Calculated properties

formula & symmetry & theory & remark & result \\
\hline
Cs2LiMoCl6 & R-3m & r²SCAN+U+rVV10 & - & energy above the convex hull 0.0 meV per atom; ρ$_{calc}$ 3.62 g/cm3 \\
Ba2GaSbS5 & Pnma & r²SCAN+rVV10 & - & energy above the convex hull 0.0 meV per atom; cohesive energy per atom 4.38 eV per atom; ρ$_{calc}$ 4.31 g/cm3; energy of formation including the spin-orbit interaction -1.527 eV per atom \\
Cs2TiTe2S & C2/m & r²SCAN+rVV10 & - & energy above the convex hull 40 meV per atom; cohesive energy per atom 3.73 eV per atom; ρ$_{calc}$ 3.93 g/cm3; energy of formation including the spin-orbit interaction -1.302 eV per atom \\
CoHg$_{2}$Br$_{6}$ & No. 15 & r²SCAN+U+rVV10 & - & energy above the convex hull 51 meV per atom; ρ$_{calc}$ 5.64 g/cm3; energy of formation including the spin-orbit interaction -0.533 eV per atom \\
MoLa$_{2}$O$_{6}$ & No. 142 & r2SCAN & - & energy above the convex hull 0.0 meV per atom; cohesive energy per atom 6.57 eV per atom; ρ$_{calc}$ 5.78 g/cm3 \\
Tl2Hg2PdBr8 & C2/m & r²SCAN+rVV10 & - & energy above the convex hull 0.0 meV per atom; cohesive energy per atom 2.39 eV per atom; ρ$_{calc}$ 6.64 g/cm3; energy of formation including the spin-orbit interaction -0.628 eV per atom \\
(C$_{12}$H$_{10}$O$_{4}$N$_{2}$)Cl$_{2}$ & No. 5 & r²SCAN+rVV10 & - & energy above the convex hull 206 meV per atom; cohesive energy per atom 5.04 eV per atom; ρ$_{calc}$ 1.66 g/cm3 \\
CsTlBe2F8 & C2/m & r2SCAN & - & energy above the convex hull 29 meV per atom; cohesive energy per atom 4.39 eV per atom; ρ$_{calc}$ 4.29 g/cm3; energy of formation including the spin-orbit interaction -2.926 eV per atom \\
Mo$_{2}$InRbO$_{8}$ & No. 164 & r2SCAN & - & energy above the convex hull 7 meV per atom; cohesive energy per atom 5.23 eV per atom; ρ$_{calc}$ 3.83 g/cm3 \\
AuNa$_{2}$P & No. 63 & r2SCAN & - & energy above the convex hull 0.0 meV per atom; cohesive energy per atom 2.81 eV per atom; ρ$_{calc}$ 5.33 g/cm3; energy of formation including the spin-orbit interaction -0.576 eV per atom \\
CmTaO$_{4}$ & No. 13 & r2SCAN & - & energy above the convex hull 0.0 meV per atom; cohesive energy per atom 7.27 eV per atom; ρ$_{calc}$ 10.41 g/cm3; total magnetization 0.00 μB per formula unit; energy of formation including the spin-orbit interaction -3.405 eV per atom \\
PuLaRbCl$_{6}$ & No. 163 & r²SCAN+rVV10 & - & energy above the convex hull 101 meV per atom; cohesive energy per atom 4.33 eV per atom; ρ$_{calc}$ 3.62 g/cm3; energy of formation including the spin-orbit interaction -2.449 eV per atom \\
Cs2ZnSiTe4 & Fddd & r²SCAN+rVV10 & - & energy above the convex hull 34 meV per atom; cohesive energy per atom 3.01 eV per atom; ρ$_{calc}$ 4.56 g/cm3; energy of formation including the spin-orbit interaction -0.749 eV per atom \\
VIBr & No. 11 & r²SCAN+U+rVV10 & - & energy above the convex hull 13 meV per atom; ρ$_{calc}$ 4.84 g/cm3; energy of formation including the spin-orbit interaction -0.967 eV per atom \\
C$_{10}$H$_{11}$Cl$_{4}$GaN$_{2}$ & No. 36 & r²SCAN+rVV10 & - & energy above the convex hull 172 meV per atom; cohesive energy per atom 4.62 eV per atom; ρ$_{calc}$ 1.75 g/cm3 \\
MnMgO$_{2}$ & No. 227 & r²SCAN+U & - & energy above the convex hull 19 meV per atom; ρ$_{calc}$ 4.55 g/cm3 \\
BiCaCsCl$_{6}$ & No. 149 & r²SCAN+rVV10 & - & energy above the convex hull 38 meV per atom; cohesive energy per atom 3.51 eV per atom; ρ$_{calc}$ 3.04 g/cm3; energy of formation including the spin-orbit interaction -1.966 eV per atom \\
Cs2TaSBr5 & #107 & r²SCAN+rVV10 & - & energy above the convex hull 0.0 meV per atom; cohesive energy per atom 3.84 eV per atom; ρ$_{calc}$ 4.88 g/cm3; energy of formation including the spin-orbit interaction -1.572 eV per atom \\
NaBaInSe3 & Cmcm & r²SCAN+rVV10 & - & energy above the convex hull 43 meV per atom; cohesive energy per atom 3.78 eV per atom; ρ$_{calc}$ 4.97 g/cm3 \\
Ba2ErInS5 & Cmc21 & r²SCAN+rVV10 & 4f levels left out & energy above the convex hull 5 meV per atom; ρ$_{calc}$ 5.03 g/cm3 \\
C$_{22}$H$_{30}$Cl$_{4}$N$_{8}$Pd & No. 2 & r²SCAN+rVV10 & - & energy above the convex hull 232 meV per atom; cohesive energy per atom 4.56 eV per atom; ρ$_{calc}$ 1.67 g/cm3 \\
InI$_{2}$Br & No. 1 & r²SCAN+rVV10 & - & energy above the convex hull 8 meV per atom; cohesive energy per atom 2.50 eV per atom; ρ$_{calc}$ 5.07 g/cm3; energy of formation including the spin-orbit interaction -0.730 eV per atom \\
La2O2(CO3) & C2/c & r2SCAN & - & energy above the convex hull 0.0 meV per atom; cohesive energy per atom 6.76 eV per atom; ρ$_{calc}$ 5.34 g/cm3 \\
Be(NH3)2Cl2 & P21/c & r²SCAN+rVV10 & - & energy above the convex hull 0.0 meV per atom; cohesive energy per atom 3.64 eV per atom; ρ$_{calc}$ 1.55 g/cm3 \\